Computed values

Fe2 Rh1 [Fd-3m] was studied in r2SCAN meta-GGA (remark: doubtful), where its unit cell volume equals 305.3 Å³ and its number of formula units Z equals 8. Within r2SCAN meta-GGA, ordered Zn<sub>0.75</sub>Cd<sub>0.25</sub>O [Pm-3m] is found to have a unit cell volume (8 atoms) of 85.64 Å³. Ge1 Hf1 N8 Si4 [R3m] was studied in PET-OMAD-S (machine-learned potential), where its cell volume (hexagonal axes, 42 atoms) equals 395.9 Å³. Os1 Sc2 Sn1 [P4/mmm] was studied in r2SCAN meta-GGA, where its unit cell volume (4 atoms) equals 79.60 Å³.